Q: What does r2SCAN+U give for K₂Mn₂(P₂O₇)F₂ [Pbcn]?
A: The V_zz(F) is -3.39 ×10²¹ V/m² and the quadrupole asymmetry parameter for fluorine is 0.89.

Task: estimate the r²SCAN result for La₂AuAs₂O [C2/m].
Answer: V_zz(O) 0.57 ×10²¹ V/m², quadrupole asymmetry parameter for oxygen 0.80, size of the O NMR quadrupolar coupling C_Q 0.352 MHz and highest O NQR frequency 0.096 MHz

Q: What does r2SCAN+U+rVV10 give for RbKFeCl₄ [P2₁]?
A: The V_zz(Rb) is -1.57 ×10²¹ V/m², the quadrupole asymmetry parameter for rubidium is 0.03, the size of the Rb NMR quadrupolar coupling C_Q is 5.06 MHz, the highest Rb NQR frequency is 2.53 MHz, the V_zz(K) is -0.94 ×10²¹ V/m² and the quadrupole asymmetry parameter for potassium is 0.21.

Q: What does r2SCAN+rVV10 give for C₁₇H₁₁Cl₂N₃Zn [P-1]?
A: The V_zz(Zn) is 5.89 ×10²¹ V/m², the quadrupole asymmetry parameter for zinc is 0.25, the size of the Zn NMR quadrupolar coupling C_Q is 17.4 MHz and the highest Zn NQR frequency is 5.15 MHz.